With HSE06, we obtain for C12H12N8NiO [P-1] a theoretical bandgap of 5.15 eV. With PBE0, we obtain for tantalum replacing hafnium paired with strontium replacing hafnium in HfZrO4 (HZO) [Pc] (an ordered alloy) (remark: the host may rearrange around Sr_Hf–Ta_Hf(+2); the host may rearrange around Sr_Hf–Ta_Hf(+1)) a (2+/1+) double donor level above the valence band of 0.94 eV. Calculations on Sr3Au2Ge2 [C2/m] with r2SCAN yield an absorption cross section per unit volume of a small sphere in water from 400 to 700 nm of 19 μm²/μm³ and an absorption cross section per unit volume of a small sphere in water from 700 to 1350 nm of 9.5 μm²/μm³. With HSE06, we obtain for Pd (palladium) [Im-3m] a theoretical bandgap of 0.00 eV. Experimentally, Pd (Fm-3m) has a band gap of 0 eV (a metal, no gap).